{"compound": "HfFe4Al8", "space_group": "I4/mmm", "system": "at 7.5 GPa", "method": "PBEsol+DMFT", "electronic heat capacity coefficient γ [mJ/(mol K²)]": 127.30}
{"compound": "(100) TaCo₄Ga₃ surface", "space_group": "I4/mmm", "system": "4.1 Å film", "method": "PBEsol+DMFT", "electronic heat capacity coefficient γ [mJ/(mol K²)]": 27.600}
{"compound": "Ba₃Sc₂O₅Te", "space_group": "P4/mmm", "method": "r2SCAN", "isochoric heat capacity (50 K) [J/(mol K)]": 68, "isochoric heat capacity (100 K) [J/(mol K)]": 135, "isochoric heat capacity (200 K) [J/(mol K)]": 208, "isochoric heat capacity (298 K) [J/(mol K)]": 238, "isochoric heat capacity (600 K) [J/(mol K)]": 264, "isochoric heat capacity (1000 K) [J/(mol K)]": 271}
{"compound": "Pd₇InAs₂Te₂", "space_group": "I4/mmm", "method": "r2SCAN", "energy above hull [meV/atom]": 35, "cohesive energy [eV/atom]": 3.87, "states at Fermi level [per eV per atom]": 0.28, "unenhanced Sommerfeld coefficient [mJ/(mol K²)]": 7.8, "density [g/cm³]": 9.08, "formation energy with spin-orbit coupling [eV/atom]": -0.417}
{"compound": "TiFe₆Ge₄Si₂", "space_group": "P6/mmm", "system": "-1.5% uniaxial strain along [1-100]", "method": "PBEsol+DMFT", "electronic heat capacity coefficient γ [mJ/(mol K²)]": 157.4}
{"compound": "B2 RuAl", "space_group": "Pm-3m", "method": "PBEsol+DMFT", "electronic heat capacity coefficient γ [mJ/(mol K²)]": 4.602}
{"compound": "NiTe", "space_group": "R-3m", "method": "PBEsol+DMFT", "electronic heat capacity coefficient γ [mJ/(mol K²)]": 3.038}
{"compound": "amorphous Hf-Y-O-N (cation ratio Hf:Y = 67:33, N/(N+O) = 0.28)", "method": "r²SCAN+rVV10", "remark": "a learned potential made the glass", "vibrational entropy at 300 K [k_B per atom]": 2.55, "zero-point energy [meV/atom]": 64.5}
{"compound": "TiCuSiP", "space_group": "P4/nmm", "method": "PBEsol+DMFT", "electronic heat capacity coefficient γ [mJ/(mol K²)]": 2.664}
{"compound": "Ti2CF2", "space_group": "P-3m1", "system": "sheet, 3 layers", "method": "PBEsol+DMFT", "electronic heat capacity coefficient γ [mJ/(mol K²)]": 6.280}
{"compound": "Ba₇Ca₈SnO₁₆", "space_group": "Pmn2₁", "method": "r²SCAN, harmonic", "ratio of the lowest phonon gap's upper edge to its lower (1 if there is no gap) by r2SCAN": 1, "zero-point energy by r2SCAN [meV per atom]": 44.7, "vibrational entropy at 298 K by r2SCAN [J/(mol K)]": 867}
{"compound": "SrMnSn₃", "space_group": "Pm3̄m", "system": "on the lattice of SrMnGa3", "method": "PBEsol+DMFT", "electronic heat capacity coefficient γ [mJ/(mol K²)]": 49.465}
{"compound": "MnPt₇", "space_group": "Fm3̄m", "method": "r2SCAN", "energy above hull [meV/atom]": 0.0, "cohesive energy [eV/atom]": 5.65, "states at Fermi level [per eV per atom]": 1.15, "unenhanced Sommerfeld coefficient [mJ/(mol K²)]": 21.60, "density [g/cm³]": 19.44, "formation energy with spin-orbit coupling [eV/atom]": -0.260}
{"compound": "AgIn₂NiBiSb", "space_group": "C2", "method": "PBEsol+DMFT", "electronic heat capacity coefficient γ [mJ/(mol K²)]": 7.686}
{"compound": "PdCrSbO₆", "space_group": "P4₂nm", "method": "r²SCAN+U", "isochoric heat capacity (50 K) [J/(mol K)]": 13.5, "isochoric heat capacity (100 K) [J/(mol K)]": 54.0, "isochoric heat capacity (200 K) [J/(mol K)]": 119.7, "isochoric heat capacity (298 K) [J/(mol K)]": 159.3, "isochoric heat capacity (600 K) [J/(mol K)]": 203.4, "isochoric heat capacity (1000 K) [J/(mol K)]": 216.0}
{"compound": "Ti₄NiPt₃Ge₄", "space_group": "P4̄3m", "method": "PBEsol", "mean linear thermal expansion coefficient at 300 K [10⁻⁶/K]": 7.270, "mean Grüneisen parameter at 300 K": 1.571, "heat capacity at constant pressure at 300 K [J/(mol K)]": 278.5, "entropy at 298.15 K [J/(mol K)]": 351.2, "birefringence (extraordinary less ordinary index)": 0.000}